DFT results

Task: estimate the SevenNet-0 (machine-learned potential) result for ordered Hf₀.₂Zr₀.₄Ti₀.₄N [I4/mmm, tetragonal].
Answer: conventional cell volume (20 atoms) 224.4 Å³ and volume per atom 11.22 Å³

Task: estimate the DFT-LDA result for U2Mn3Si [P63/mmc] (remark: doubtful).
Answer: unit cell volume (12 atoms) 163.9 Å³ and volume per atom 13.66 Å³

Q: What does r2SCAN+rVV10 give for BiGeTe₃ [P3̄1m, trigonal]?
A: The volume of the conventional unit cell (Z = 2) is 340.4 Å³ and the volume per atom is 34.04 Å³.

Q: What does LAK give for Ti₂ZrPb₃O₉ [P4mm, tetragonal]?
A: The cell volume (Z = 1) is 210.5 Å³.